Simulation summary

At the RPBE level, a (101)-oriented orthorhombic HoRuGe surface (space group Pnma, No. 62) (remark: on (101), C next to Ho and Ru, H to Ru) shows a RPBE energy barrier for dissociative chemisorption of CH4(g) of 0.788 eV and a RPBE energy of the CH4 dissociation transition state relative to the gas-phase molecule and clean surface of 0.79 eV.